Fe₉O₁₀ (space group P-1) by r²SCAN (remark: not the ground state) -> volume of the unit cell (Z = 1) 190.1 Å³
η-TiNi₃ by PBE -> unit cell volume (Z = 4) 188.3 Å³, volume per atom 11.77 Å³